Computed values

r2SCAN meta-GGA run on orthorhombic RuAsO4 (space group #65) finished: magnetic moment = 0.00 μB/formula unit
r²SCAN+rVV10 run on cubic Ho3ScO6 (holmium scandium oxide) (space group #206) (remark: 4f moments left out) finished: magnetic moment = 0.00 μB/formula unit
r²SCANh run on trigonal La2TeO6 (space group #150) finished: magnetic moment = 0.00 μB/formula unit
r2SCAN meta-GGA run on monoclinic Rb4MoS5 (rubidium molybdenum sulfide) (space group #4) finished: magnetic moment = 0.00 μB/formula unit
r²SCAN+rVV10 run on monoclinic PbTcCl6 (lead technetium chloride) (space group #12) finished: magnetic moment = 0.00 μB/formula unit
DFT (PBEsol) run on Y3ErNi4Sb4 (space group P-43m) (remark: another spin order may be lower) finished: magnetic moment = 2.76 μB/formula unit
r2SCAN meta-GGA run on hexagonal intermetallic HfNiGa (space group #189) finished: magnetic moment = 0.00 μB/formula unit
r²SCAN+rVV10 run on monoclinic CaPbMgWO6 (space group #7) finished: magnetic moment = 0.00 μB/formula unit
r2SCAN meta-GGA run on double perovskite Ba2ScNbO6 (space group Fm-3m) finished: magnetic moment = 0.00 μB/formula unit
DFT (PBEsol) run on cubic Ba2RuFeSe6 (barium ruthenium iron selenide) (space group #225) (remark: another spin order may be lower) finished: magnetic moment = 5.70 μB/formula unit
r2SCAN meta-GGA run on ScNi (space group Pm-3m) finished: magnetic moment = 0.00 μB/formula unit
r²SCAN+rVV10 run on trigonal Li6Bi7Te14 (lithium bismuth telluride) (space group #164) finished: magnetic moment = 0.00 μB/formula unit
r2SCAN meta-GGA run on cubic La2O (lanthanum oxide) (space group #227) finished: magnetic moment = 1.20 μB/formula unit
LAK run on tetragonal intermetallic Ta2MnOs (space group #123) finished: magnetic moment = 0.00 μB/formula unit
r²SCAN+rVV10 run on YRuGaSb3 (space group Cmce) finished: magnetic moment = 0.00 μB/formula unit
DFT (PBEsol) run on hexagonal Ta2Nb2CrN5 (tantalum niobium chromium nitride) (space group #187) finished: magnetic moment = 0.36 μB/formula unit